Calculated properties

r2SCAN meta-GGA run on Pd₄Cu₃Si (I4/mmm, #139) finished: cell volume (16 atoms) = 210.4 Å³, volume per atom = 13.15 Å³
r2SCAN meta-GGA run on ZrNbMn2 (Fm-3m) finished: cell volume (16 atoms) = 241.7 Å³
PET-OMat-S (machine-learned potential) run on BaNiSn (P213) finished: cell volume = 343.4 Å³, number of atoms in the cell = 12, volume per atom = 28.61 Å³
GGA-PBE run on Mn₃Fe₃GaGe (P4mm, #99) finished: cell volume (Z = 1) = 96.94 Å³